r2SCAN meta-GGA run on ZrLu3 (No. 221) (remark: doubtful) finished: average band velocity magnitude at EF = 2.269 10⁵ m/s
r2SCAN shifted to the HSE06 gap run on Ru2HgRbO8 (No. 12) finished: computed excess of the optical onset over the energy gap = 0.19 eV, photon energy hν at the 10 per micron onset of direct absorption = 0.63 eV, direct absorption coefficient at 589 nm = 21 per μm, ideal solar cell efficiency for a 0.5 μm thick absorber with direct absorption only = 7.7 %
r2SCAN meta-GGA run on BiYBa2O6 (No. 12) finished: average net Bader charge per Ba atom = 1.59 e, average net Bader charge per Y atom = 2.21 e, average net Bader charge per Bi atom = 2.61 e, average net Bader charge per O atom = -1.33 e
r2SCAN+rVV10 run on Pm-3m TaIr3(110) on R-3m Bi2Te3(0001) (remark: this method failed a lab check: work of separation) finished: separation work = 2.82 J/m2